Simulation summary

1. BaLaAgTe3 (P21/m, monoclinic): r2SCAN+rVV10 main component V_zz of the EFG tensor at La -2.06 ×10²¹ V/m², (V_xx − V_yy)/V_zz at the La site 0.59, absolute value of the nuclear quadrupole coupling constant of lanthanum 10.3 MHz, highest La NQR frequency 2.12 MHz
2. Sr2SnSe4 (P21/m, monoclinic): r2SCAN+rVV10 main component V_zz of the EFG tensor at Sn -2.54 ×10²¹ V/m², (V_xx − V_yy)/V_zz at the Sn site 0.23
3. Zn(VO)2(PO4)2 (Fdd2, orthorhombic): r2SCAN+U main component V_zz of the EFG tensor at Zn 5.60 ×10²¹ V/m², (V_xx − V_yy)/V_zz at the Zn site 0.04, absolute value of the nuclear quadrupole coupling constant of zinc 16.5 MHz, highest Zn NQR frequency 4.95 MHz, main component V_zz of the EFG tensor at V 5.25 ×10²¹ V/m², (V_xx − V_yy)/V_zz at the V site 0.56
4. RuRh6Pd (P4/mmm, tetragonal): r2SCAN main component V_zz of the EFG tensor at Ru -0.76 ×10²¹ V/m², (V_xx − V_yy)/V_zz at the Ru site 0.00, absolute value of the nuclear quadrupole coupling constant of ruthenium 8.49 MHz, highest Ru NQR frequency 2.55 MHz, main component V_zz of the EFG tensor at Pd -0.38 ×10²¹ V/m², (V_xx − V_yy)/V_zz at the Pd site 0.00
5. MgNiTi(PO4)3 (R3c, rhombohedral): r2SCAN+U main component V_zz of the EFG tensor at P 1.87 ×10²¹ V/m², (V_xx − V_yy)/V_zz at the P site 0.63
6. La3ScO6 (Cmc21): r2SCAN main component V_zz of the EFG tensor at Sc -5.84 ×10²¹ V/m², (V_xx − V_yy)/V_zz at the Sc site 0.22, absolute value of the nuclear quadrupole coupling constant of scandium 31.1 MHz, highest Sc NQR frequency 6.62 MHz
7. Cs2CuNi3F12 (R-3m, rhombohedral): r2SCAN+U main component V_zz of the EFG tensor at Cu -0.33 ×10²¹ V/m², (V_xx − V_yy)/V_zz at the Cu site 0.00, absolute value of the nuclear quadrupole coupling constant of copper 1.78 MHz, highest Cu NQR frequency 0.889 MHz, main component V_zz of the EFG tensor at Ni -2.06 ×10²¹ V/m²
8. Ir2InB (Imm2, orthorhombic): r2SCAN main component V_zz of the EFG tensor at In -12.8 ×10²¹ V/m², (V_xx − V_yy)/V_zz at the In site 0.78, absolute value of the nuclear quadrupole coupling constant of indium 239 MHz, highest In NQR frequency 37.9 MHz, main component V_zz of the EFG tensor at B 0.51 ×10²¹ V/m²
9. Y5Fe2Se2 (Cmcm, orthorhombic): r2SCAN main component V_zz of the EFG tensor at Se 3.51 ×10²¹ V/m², (V_xx − V_yy)/V_zz at the Se site 0.29
10. CaMn4O8 (C2/m, monoclinic): r2SCAN+U main component V_zz of the EFG tensor at Ca -5.05 ×10²¹ V/m², (V_xx − V_yy)/V_zz at the Ca site 0.30, absolute value of the nuclear quadrupole coupling constant of calcium 4.98 MHz, highest Ca NQR frequency 1.06 MHz
11. RaSrMgWO6 (F-43m, cubic): r2SCAN main component V_zz of the EFG tensor at Ra 0.00 ×10²¹ V/m², main component V_zz of the EFG tensor at Sr 0.00 ×10²¹ V/m², main component V_zz of the EFG tensor at Mg 0.00 ×10²¹ V/m², main component V_zz of the EFG tensor at W 0.00 ×10²¹ V/m², main component V_zz of the EFG tensor at O -1.47 ×10²¹ V/m², (V_xx − V_yy)/V_zz at the O site 0.88
12. ordered LaPt2Sn1.5Ge0.5 (P-4m2, tetragonal): r2SCAN main component V_zz of the EFG tensor at La 1.76 ×10²¹ V/m², (V_xx − V_yy)/V_zz at the La site 0.62, absolute value of the nuclear quadrupole coupling constant of lanthanum 8.78 MHz, highest La NQR frequency 1.80 MHz, main component V_zz of the EFG tensor at Ge -6.12 ×10²¹ V/m², (V_xx − V_yy)/V_zz at the Ge site 0.00
13. SrYGe3 (Cmcm, orthorhombic): r2SCAN main component V_zz of the EFG tensor at Sr -2.70 ×10²¹ V/m², (V_xx − V_yy)/V_zz at the Sr site 0.14, absolute value of the nuclear quadrupole coupling constant of strontium 19.9 MHz, highest Sr NQR frequency 3.32 MHz, main component V_zz of the EFG tensor at Y 0.97 ×10²¹ V/m², (V_xx − V_yy)/V_zz at the Y site 0.94
14. Rb2CaHf3O8 (R3m, rhombohedral): r2SCAN main component V_zz of the EFG tensor at Ca 5.14 ×10²¹ V/m², (V_xx − V_yy)/V_zz at the Ca site 0.00, absolute value of the nuclear quadrupole coupling constant of calcium 5.07 MHz, highest Ca NQR frequency 1.09 MHz, main component V_zz of the EFG tensor at Hf 33.3 ×10²¹ V/m², (V_xx − V_yy)/V_zz at the Hf site 0.21
15. TiRh4Pt4 (Cm, monoclinic): r2SCAN main component V_zz of the EFG tensor at Ti -0.30 ×10²¹ V/m², (V_xx − V_yy)/V_zz at the Ti site 0.32, absolute value of the nuclear quadrupole coupling constant of titanium 1.77 MHz, highest Ti NQR frequency 0.374 MHz
16. Sr2PdAgAl4 (Amm2, orthorhombic): r2SCAN main component V_zz of the EFG tensor at Pd 6.55 ×10²¹ V/m², (V_xx − V_yy)/V_zz at the Pd site 0.64, absolute value of the nuclear quadrupole coupling constant of palladium 105 MHz, highest Pd NQR frequency 29.4 MHz, main component V_zz of the EFG tensor at Ag 6.86 ×10²¹ V/m², (V_xx − V_yy)/V_zz at the Ag site 0.31
17. La2MgSb4 (P-4m2): r2SCAN+rVV10 main component V_zz of the EFG tensor at La 8.00 ×10²¹ V/m², (V_xx − V_yy)/V_zz at the La site 0.50, absolute value of the nuclear quadrupole coupling constant of lanthanum 39.8 MHz, highest La NQR frequency 8.32 MHz, main component V_zz of the EFG tensor at Mg -0.65 ×10²¹ V/m², (V_xx − V_yy)/V_zz at the Mg site 0.00
18. ZnGaAl (I4mm, tetragonal): r2SCAN main component V_zz of the EFG tensor at Zn -0.58 ×10²¹ V/m², (V_xx − V_yy)/V_zz at the Zn site 0.00, absolute value of the nuclear quadrupole coupling constant of zinc 1.71 MHz, highest Zn NQR frequency 0.512 MHz, main component V_zz of the EFG tensor at Ga -1.21 ×10²¹ V/m², (V_xx − V_yy)/V_zz at the Ga site 0.00
19. C8H14CdO12 (P-1, triclinic): r2SCAN+rVV10 main component V_zz of the EFG tensor at Cd 5.52 ×10²¹ V/m², (V_xx − V_yy)/V_zz at the Cd site 0.45
20. SrRhInSn (R3m, rhombohedral): r2SCAN main component V_zz of the EFG tensor at In 17.3 ×10²¹ V/m², (V_xx − V_yy)/V_zz at the In site 0.00, absolute value of the nuclear quadrupole coupling constant of indium 324 MHz, highest In NQR frequency 54.0 MHz, main component V_zz of the EFG tensor at Sn 6.94 ×10²¹ V/m², (V_xx − V_yy)/V_zz at the Sn site 0.00
21. Ba2Zn4Sn3Ge (P-4m2): r2SCAN main component V_zz of the EFG tensor at Ba 3.17 ×10²¹ V/m², (V_xx − V_yy)/V_zz at the Ba site 0.14, absolute value of the nuclear quadrupole coupling constant of barium 18.1 MHz, highest Ba NQR frequency 9.07 MHz, main component V_zz of the EFG tensor at Ge -14.2 ×10²¹ V/m², (V_xx − V_yy)/V_zz at the Ge site 0.00
22. TiWZn (P4/nmm, tetragonal): r2SCAN main component V_zz of the EFG tensor at Zn -2.85 ×10²¹ V/m², (V_xx − V_yy)/V_zz at the Zn site 0.00, absolute value of the nuclear quadrupole coupling constant of zinc 8.42 MHz, highest Zn NQR frequency 2.53 MHz
23. I2Cl (C2, monoclinic): r2SCAN+rVV10 main component V_zz of the EFG tensor at Cl -20.3 ×10²¹ V/m², (V_xx − V_yy)/V_zz at the Cl site 0.93, absolute value of the nuclear quadrupole coupling constant of chlorine 40.0 MHz, highest Cl NQR frequency 22.7 MHz
24. K2CdMnBr6 (P21/c, monoclinic): r2SCAN+U+rVV10 main component V_zz of the EFG tensor at Mn 0.64 ×10²¹ V/m², (V_xx − V_yy)/V_zz at the Mn site 0.33, absolute value of the nuclear quadrupole coupling constant of manganese 5.08 MHz, highest Mn NQR frequency 1.49 MHz
25. Sr2Fe2OSe2F2 (I4/mmm, tetragonal): r2SCAN main component V_zz of the EFG tensor at F 0.75 ×10²¹ V/m², (V_xx − V_yy)/V_zz at the F site 0.00
26. AgIn2Te4 (I-4): r2SCAN+rVV10 main component V_zz of the EFG tensor at Ag -0.51 ×10²¹ V/m², (V_xx − V_yy)/V_zz at the Ag site 0.00, main component V_zz of the EFG tensor at Te -20.9 ×10²¹ V/m², (V_xx − V_yy)/V_zz at the Te site 0.58
27. CaPd3Al5 (Cmcm, orthorhombic): r2SCAN main component V_zz of the EFG tensor at Ca 1.21 ×10²¹ V/m², (V_xx − V_yy)/V_zz at the Ca site 0.32, absolute value of the nuclear quadrupole coupling constant of calcium 1.19 MHz, highest Ca NQR frequency 0.253 MHz
28. Y8GeSe3S3 (R-3m, rhombohedral): r2SCAN main component V_zz of the EFG tensor at S -1.13 ×10²¹ V/m², (V_xx − V_yy)/V_zz at the S site 0.49, absolute value of the nuclear quadrupole coupling constant of sulfur 1.90 MHz, highest S NQR frequency 0.990 MHz
29. AgBiSeF2 (Cmcm, orthorhombic): r2SCAN main component V_zz of the EFG tensor at Se 8.67 ×10²¹ V/m², (V_xx − V_yy)/V_zz at the Se site 0.93, main component V_zz of the EFG tensor at F 4.41 ×10²¹ V/m², (V_xx − V_yy)/V_zz at the F site 0.90
30. Cs2LiGaAs2 (Ibam): r2SCAN+rVV10 main component V_zz of the EFG tensor at Cs -2.83 ×10²¹ V/m², (V_xx − V_yy)/V_zz at the Cs site 0.25, absolute value of the nuclear quadrupole coupling constant of cesium 0.235 MHz, highest Cs NQR frequency 0.050 MHz, main component V_zz of the EFG tensor at Li 0.132 ×10²¹ V/m², (V_xx − V_yy)/V_zz at the Li site 0.37
31. Ca4Bi2O (P21/m, monoclinic): r2SCAN+rVV10 main component V_zz of the EFG tensor at O -0.81 ×10²¹ V/m², (V_xx − V_yy)/V_zz at the O site 0.44, absolute value of the nuclear quadrupole coupling constant of oxygen 0.504 MHz, highest O NQR frequency 0.146 MHz
32. Ba2MgTe3 (Pnma, orthorhombic): r2SCAN+rVV10 main component V_zz of the EFG tensor at Mg -0.164 ×10²¹ V/m², (V_xx − V_yy)/V_zz at the Mg site 0.24, absolute value of the nuclear quadrupole coupling constant of magnesium 0.788 MHz, highest Mg NQR frequency 0.234 MHz